Simulation summary

Compound, Method, Remark, Result
crystalline AgHf on amorphous Al2O3 with 2 O/nm² between them, r2SCAN, a learned potential made the glass, metal work function after separation from the dielectric 3.985 eV; rigid work of separation 2.489 J m⁻²
MoSi₃/HfO₂ stack, r2SCAN, a learned potential made the glass, metal work function after separation from the dielectric 4.766 eV; rigid work of separation 1.649 J m⁻²
W₃Nb/Al₂O₃ stack, r2SCAN, a learned potential made the glass, metal work function after separation from the dielectric 3.901 eV; rigid work of separation 2.869 J m⁻²
crystalline Pd3Al on amorphous ZrO2 with 7 O/nm² between them, r2SCAN, a learned potential made the glass, metal work function after separation from the dielectric 5.513 eV; rigid work of separation 3.840 J m⁻²
largely disordered MoSr on amorphous HfO2 with 7 O/nm² between them, r2SCAN, a learned potential made the glass, metal work function after separation from the dielectric 2.873 eV
Ta3Ca on amorphous HfO2, r2SCAN, a learned potential made the glass, metal work function after separation from the dielectric 2.776 eV; rigid work of separation 2.706 J m⁻²
crystalline Ti3Zn on amorphous ZrO2 with 2 O/nm² between them, r2SCAN, a learned potential made the glass, metal work function after separation from the dielectric 3.904 eV; rigid work of separation 4.484 J m⁻²
"largely disordered NiSr/ZrO₂ stack, with 7 interfacial O atoms per nm²", r2SCAN, a learned potential made the glass, metal work function after separation from the dielectric 2.749 eV
"crystalline NbAlN₂/HfO₂ stack, with 4.5 interfacial O atoms per nm²", r2SCAN, a learned potential made the glass, metal work function after separation from the dielectric 5.807 eV
crystalline Au₃W/Al₂O₃ stack, r2SCAN, a learned potential made the glass, metal work function after separation from the dielectric 4.939 eV; rigid work of separation 1.289 J m⁻²
Ta₃Lu/HfO₂ stack, r2SCAN, a learned potential made the glass, metal work function after separation from the dielectric 3.27 eV; rigid work of separation 3.75 J m⁻²
"crystalline V₃Ag/Al₂O₃ stack, with 7 interfacial O atoms per nm²", r2SCAN, a learned potential made the glass, metal work function after separation from the dielectric 4.037 eV; rigid work of separation 1.426 J m⁻²